Computed values

[PBE] Mg3O2Se (P-3m1): unit-cell volume = 78.33 Å³, number of formula units Z = 1
[PET-OMAD-S (machine-learned potential)] AgInSe2 (P3m1): unit-cell volume = 110.3 Å³, number of atoms in the cell = 4
[SevenNet-l3i5 (machine-learned potential)] MgRu2CoC (P4/mmm): unit-cell volume (Z = 1) = 62.09 Å³
[MACE-MPA-0 (machine-learned potential)] AlAsInSb (Pmmn): unit-cell volume = 187.6 Å³, number of formula units Z = 2